Simulation summary

| formula | symmetry | system | functional | remark | result |
|---|---|---|---|---|---|
| rhombohedral thallium(I) iodate (TlIO3) | R3m, No. 160 | mobile holes (h⁺) | HSE06 with spin–orbit coupling | - | (S²σ/τ)_max at T = 300 K subject to abs(S) ≥ 100 μV/K 4.5 ×10¹⁰ W/(m K² s) |
| monoclinic C4H4O4Pb | P21/c, No. 14 | - | r²SCAN+rVV10 | - | bulk modulus B0 24 GPa |
| monoclinic BiTeO4 | C2, No. 5 | - | r2SCAN | - | axial strain εa (%) at a volume strain of 1% 0.21; percentage b-axis strain at 1% volumetric strain 0.51; percent change in lattice parameter c per 1% change in volume 0.26 |
| Ti4Ni4In2SbAs | I-4 | - | PBEsol | without LO-TO splitting | highest optical phonon frequency at Γ 289 cm^-1 |